Calculated properties

lapieite (CuNiSbS3), Ni-on-Cu antisite defect; r2SCAN with HSE06 band edges; no. of unpaired electrons for defect charge +1: 2; no. of unpaired electrons for defect charge 0: 1; no. of unpaired electrons for defect charge -1: 0.00
barium hydroxybromide in Pnma, Br vacancy; r2SCAN with HSE06 band edges; no. of unpaired electrons for defect charge +1: 0.00; no. of unpaired electrons for defect charge 0: 1; no. of unpaired electrons for defect charge -1: 0.00
La2MgPtO6 in P21/c, O vacancy, site 4e at 0.34 0.21 0.04; r2SCAN with HSE06 band edges (remark: further charges may be stable); no. of unpaired electrons for defect charge +2: 0.00; no. of unpaired electrons for defect charge +1: 1; no. of unpaired electrons for defect charge 0: 0.00
2H-molybdenum diselenide, As at the Se position; r2SCAN+rVV10 with HSE06 band edges (remark: The perfect crystal gains by a distortion that a defect or a carrier set off in another calculation, so it is probably unstable at 0 K, and these numbers are for the undistorted form); no. of unpaired electrons for defect charge 0: 1; no. of unpaired electrons for defect charge -1: 0.00
huntite-type holmium aluminum borate, N at the O position, 9e (0.59, 0, 0.5); r2SCAN with HSE06 band edges (remark: further charges may be stable); no. of unpaired electrons for defect charge 0: 1; no. of unpaired electrons for defect charge -1: 0.00
HgZnSe2 in I-42d, Se-on-Hg antisite defect; r2SCAN+rVV10 with HSE06 band edges (remark: further charges may be stable); no. of unpaired electrons for defect charge +2: 0.00; no. of unpaired electrons for defect charge +1: 1; no. of unpaired electrons for defect charge 0: 0.00
Sr3GeO5 in P4/ncc, Li on Sr's site, site 8f at 0.06 0.94 0.25; r2SCAN with HSE06 band edges (remark: further charges may be stable); no. of unpaired electrons for defect charge 0: 1; no. of unpaired electrons for defect charge -1: 0.00
pyrite-type MgSe2 in Pa-3, F on Se's site; r2SCAN with HSE06 band edges (remark: further charges may be stable); no. of unpaired electrons for defect charge 0: 1; no. of unpaired electrons for defect charge -1: 0.00
W2SeS3 in Pm, F at the Se position; r2SCAN+rVV10 with HSE06 band edges; no. of unpaired electrons for defect charge +1: 0.00; no. of unpaired electrons for defect charge 0: 1; no. of unpaired electrons for defect charge -1: 0.00
LaNbO4 in I41/a, V on Nb's site; r2SCAN with HSE06 band edges (remark: further charges may be stable); no. of unpaired electrons for defect charge +2: 0.00; no. of unpaired electrons for defect charge 0: 0.00; no. of unpaired electrons for defect charge -1: 1; no. of unpaired electrons for defect charge -2: 2
Li2GeF6 in P42/mnm, Ga on Ge's site; r2SCAN with HSE06 band edges (remark: further charges may be stable); no. of unpaired electrons for defect charge 0: 1; no. of unpaired electrons for defect charge -1: 0.00
germanium diselenide in Fdd2, Sb at the Ge position, on the 16b lattice site at 0.12, 0.14, -0.02; r2SCAN+rVV10 with HSE06 band edges; no. of unpaired electrons for defect charge +1: 0.00; no. of unpaired electrons for defect charge 0: 1; no. of unpaired electrons for defect charge -1: 0.00
monoclinic zirconium dioxide in P2_1/c, Ni at the Zr position; r2SCAN with HSE06 band edges; no. of unpaired electrons for defect charge +2: 0.00; no. of unpaired electrons for defect charge 0: 0.00; no. of unpaired electrons for defect charge -1: 1; no. of unpaired electrons for defect charge -2: 2; no. of unpaired electrons for defect charge -4: 0.00
Ga2SbP in I-42d, Ga vacancy; r2SCAN with HSE06 band edges; no. of unpaired electrons for defect charge +1: 0.00; no. of unpaired electrons for defect charge -1: 2; no. of unpaired electrons for defect charge -2: 1; no. of unpaired electrons for defect charge -3: 0.00
SrBiO2Br in Cmcm, Pb on Bi's site; r2SCAN with HSE06 band edges; no. of unpaired electrons for defect charge +1: 0.00; no. of unpaired electrons for defect charge 0: 1; no. of unpaired electrons for defect charge -1: 0.00
SnGe3O8 in Immm, Al at the Sn position; r2SCAN with HSE06 band edges (remark: further charges may be stable); no. of unpaired electrons for defect charge 0: 1; no. of unpaired electrons for defect charge -1: 0.00
Ba2SrWO6 in R-3, La at the Ba position; r2SCAN with HSE06 band edges (remark: further charges may be stable); no. of unpaired electrons for defect charge +1: 0.00; no. of unpaired electrons for defect charge 0: 1
lanthanum vanadate in P2_1/c, vanadium vacancy; r2SCAN with HSE06 band edges; no. of unpaired electrons for defect charge +2: 1; no. of unpaired electrons for defect charge +1: 0.00; no. of unpaired electrons for defect charge 0: 1; no. of unpaired electrons for defect charge -2: 1; no. of unpaired electrons for defect charge -3: 0.00
BaYAgSe3 in Cmcm, Ba vacancy; r2SCAN+rVV10 with HSE06 band edges (remark: further charges may be stable); no. of unpaired electrons for defect charge -1: 1; no. of unpaired electrons for defect charge -2: 0.00
scheelite-type scandium vanadate, Mo at the vanadium position; r2SCAN with HSE06 band edges; no. of unpaired electrons for defect charge +1: 0.00; no. of unpaired electrons for defect charge 0: 1
alpha-aluminum oxide in R-3c, B at the O position; r2SCAN with HSE06 band edges (remark: further charges may be stable); no. of unpaired electrons for defect charge +3: 0.00; no. of unpaired electrons for defect charge +2: 1; no. of unpaired electrons for defect charge +1: 0.00; no. of unpaired electrons for defect charge 0: 1; no. of unpaired electrons for defect charge -1: 0.00; no. of unpaired electrons for defect charge -2: 1
garnet-type Ca3Zn3Te2O12, N at the O position; r2SCAN with HSE06 band edges; no. of unpaired electrons for defect charge +1: 2; no. of unpaired electrons for defect charge 0: 1; no. of unpaired electrons for defect charge -1: 0.00
AgCd2AlTe4 in I-42m, Ag on Cd's site; r2SCAN+rVV10 with HSE06 band edges; no. of unpaired electrons for defect charge 0: 1; no. of unpaired electrons for defect charge -1: 0.00
Ca2VO4Cl in Pbcm, vanadium-on-Ca antisite defect, Wyck. 4d, x/a = 0.36, y/b = 0.53, z/c = 0.25; r2SCAN with HSE06 band edges; no. of unpaired electrons for defect charge +3: 0.00; no. of unpaired electrons for defect charge +2: 1; no. of unpaired electrons for defect charge +1: 2; no. of unpaired electrons for defect charge 0: 3; no. of unpaired electrons for defect charge -1: 4